Calculated properties

With HSE06 + spin-orbit coupling, we obtain for NASICON-type SrTi₄(PO₄)₆ an electron mass in the lightest direction of 14 m_e, an electron mass in the heaviest direction of 35 m_e, an electron density of states mass of 24 m_e, an effective density of conduction states at 300 K of 2.9e+21 per cm³, a hole mass of 14 m_e and a hole mass in the lightest direction of 9.7 m_e.